Simulation summary

Hg4BClF3 (P1) by r2SCAN+rVV10 -> volume of the conventional unit cell (Z = 1) 187.2 Å³
CsKCo2O5 (R-3m, No. 166) by r2SCAN+U -> unit cell volume (hexagonal axes, Z = 3) 463.6 Å³
Hf2Ru3N5 (I4/mmm, No. 139) by DFT-PBEsol -> conventional cell volume (20 atoms) 205.7 Å³
Mg2PdAl (P63/mmc, No. 194) by EAM (force field) -> unit cell volume 160.5 Å³, number of atoms in the cell 8, volume per atom 20.07 Å³
BaNb2O3 (I4/mmm, No. 139) by DFT (r2SCAN) -> unit cell volume 1073 Å³, number of formula units Z 12, volume per atom 14.90 Å³
LiCuAl2Se2S2 (C2) by hybrid DFT (HSE06) -> unit-cell volume (Z = 2) 330.3 Å³
AgHg2BSe2S2 (Pmn21, No. 31) by DFT-PBEsol -> cell volume V (Z = 2) 348.3 Å³
Ta2Pt (I4/mcm, No. 140) by DFT (r2SCAN) -> unit cell volume 211.3 Å³, number of atoms in the cell 12